Calculated properties

r2SCAN+U run on NiTeO3 [Pnma] finished: absolute local spin moment on Ni including SOC = 1.70 μ_B
r2SCAN+U run on rhombohedral NiTe6O13 [R-3, No. 148] finished: magnetic moment per atom = 0.00 μ_B/atom
r2SCAN run on Ru4AuAl5 [P4/mmm] finished: formation energy per atom = -0.69 eV/atom
HSEsol run on monoclinic InLiGe2Se6 [Cc, No. 9] (remark: without LO-TO splitting) finished: highest-frequency Γ mode without LO–TO splitting = 332 cm-1
r2SCAN run on orthorhombic AgBa2GeSi2 [Fmmm, No. 69] finished: volume-specific absorption cross-section σ_abs/V of a small sphere in H₂O (400–700 nm) = 12 μm²/μm³, volume-specific absorption cross-section σ_abs/V of a small sphere in H₂O (700–1350 nm) = 5.2 μm²/μm³
r2SCAN+rVV10 run on Mg8InBi6 [R-3] finished: volume-specific absorption cross-section σ_abs/V of a small sphere in H₂O (400–700 nm) = 7.5 μm²/μm³, volume-specific absorption cross-section σ_abs/V of a small sphere in H₂O (700–1350 nm) = 2.5 μm²/μm³
r2SCAN run on orthorhombic NpCeN3 [Pnma, No. 62] finished: ρλ product along the least favorable axis = 139 ×10⁻¹⁶ Ω m², current spin polarization = 100 %
r2SCAN run on cubic aurous sulfide [Pn-3m, No. 224], (100) facet, outermost layer a half layer of Au, subsurface S, from the bulk band edges finished: valence band maximum below the vacuum level = 6.59 eV
HSE06 run on rhombohedral NaMgC2O6 [R-3, No. 148] finished: highest O on-site moment magnitude within atom-centered spheres = 0.11 μ_B
r2SCAN run on tetragonal ordered BaMg0.5Zn0.5 [P4/mmm, No. 123] finished: plasma energy = 3.80 eV, rms Fermi velocity ⟨v_F²⟩^(1/2) = 5.45 ×10⁵ m/s, ρλ = 19.1 ×10⁻¹⁶ Ω m², min. plasma freq. = 3.12 eV, ħω_p (max) = 4.10 eV, electrical resistivity times electron mean free path (ρ·λ) for transport along the best axis = 16.7 ×10⁻¹⁶ Ω m²
HSE06 run on orthorhombic disodium oxide [Pnma, No. 62] finished: computed direct gap Eg,dir = 3.522 eV, optical transition energy (median) = 8.588 eV
r2SCAN run on orthorhombic Au8PdY2 [Immm, No. 71] finished: average Bader charge of Y = 1.87 e, average Bader charge of Pd = 0.03 e, average Bader charge of Au = -0.47 e